{"compound": "YPd4CuAl2", "space_group": "R-3m", "method": "r2SCAN meta-GGA", "plasma frequency ωp [eV]": 5.43, "Fermi-surface rms average of vF [×10⁵ m/s]": 6.06, "ρλ [×10⁻¹⁶ Ω m²]": 10.9, "minimum plasma frequency [eV]": 4.38, "maximum Drude plasma frequency [eV]": 5.89, "best-axis ρλ [×10⁻¹⁶ Ω m²]": 9.77}